Calculated properties

Formula  Symmetry  System  Theory  Remark  Result
NaYbSiO4  Pnma, #62  -  r2SCAN shifted to the HSE06 gap  -  lowest photon energy with direct absorption coefficient α_dir ≥ 1 μm⁻¹ 4.96 eV; calculated absorption onset energy minus bandgap 0.08 eV; lowest photon energy with direct absorption coefficient α_dir ≥ 10 μm⁻¹ 5.12 eV; α_direct at λ = 589 nm 0.00 per μm; ideal solar cell efficiency for a 0.5 μm thick absorber with direct absorption only 0.0 %
LaIr2Si  Cmcm, #63  -  r2SCAN  -  partial DOS of La 5d states at E_F per eV and La atom 0.33; partial DOS of La 4f states at E_F per eV and La atom 0.060; partial DOS of Ir 5d states at E_F per eV and Ir atom 0.34; partial DOS of Si 3p states at E_F per eV and Si atom 0.19
YCoSi2  Cmcm, #63  at the lattice parameters of LaCoSi2  r2SCAN  -  net spin moment 0.17 μB/atom
VB on SiGe(001)  -  -  r2SCAN with HSE06 band edges  this method failed its lab check  n-SBH 0.60 eV; p-SBH 0.44 eV
BaHg4  I4/mmm, #139  -  r2SCAN  -  reflectivity (450 nm) 58 %; reflectivity (550 nm) 63 %; reflectivity (633 nm) 65 %; reflectivity (650 nm) 65 %
Gd(NO3)(OH)2  P21  -  r2SCAN+rVV10 and HSE06  -  peak electromechanical coupling k² of the shear thickness mode 1.7 %; maximum e_31,f of a clamped film 0.27 C/m²; maximum piezoelectric energy-harvesting figure of merit (FOM) 0.96 GPa
HfZr2N  Immm  -  r2SCAN  -  reflectivity (450 nm) 49 %; reflectivity (550 nm) 53 %; reflectivity (633 nm) 55 %; reflectivity (650 nm) 55 %
VTe2  P-3m1, #164  -  r2SCAN+D4  -  incompressibility 33 GPa
ordered Hg0.4Zn0.6S0.6Se0.4  R3m, #160  -  M08-SO  -  calculated lowest direct bandgap 2.671 eV
Nd4Rh4Ge3  C2/c, #15  -  r2SCAN  -  germanium 4p occupation number per atom 2.9; centre of gravity of the occupied Ge 4p states with respect to the Fermi energy -3.00 eV
Li2Al  Cmcm, #63  -  PBEsol  -  calculated E_g 0.00 eV
BaYCuS3  Cmcm, #63  under +1.12% shear between [001] and [010]  PBEsol  -  minimum optical phonon frequency ω_min at the Γ point (imaginary modes negative) 61.78 cm⁻¹
SrZrSe3  Pnma, #62  compare: mixture  RPBE  -  V_0 (RPBE) 27.58 Å³/atom; energy of formation E_f at the RPBE level -1.538 eV/atom
KCaErCl6  P-31c, #163  -  r2SCAN+rVV10 shifted to the HSE06 gap  -  long-wavelength refractive index 1.64; electronic part of the relative permittivity (ε_el) 2.68; RI at 589 nm 1.66; zero-frequency electronic birefringence Δn(0) 0.015; Δn at 589 nm 0.016; ν_d 45
C26H32N2O8  P-1, #2  -  HSE06  -  calculated E_g 4.25 eV
KScP2O7  P2_1/c, #14  -  r2SCAN  -  energy above the ground-state hull 0.0 meV per atom; cohesion energy 5.74 eV/atom; calculated density 2.74 g/cm3